Zr3TaC2N2 (space group Cmmm) by HSE => unit cell volume (16 atoms) 190.0 Å³
RbAsTe2 (space group R3m) by TPSS => unit cell volume (hexagonal axes, Z = 3) 414.1 Å³
TiLa2N2Te2 (space group I4/mmm) by GGA-PBEsol => unit-cell volume (14 atoms) 286.3 Å³
MoNb2ZrN4 (space group Cm) by GGA-PBE => cell volume V 176.9 Å³, number of atoms in the cell 16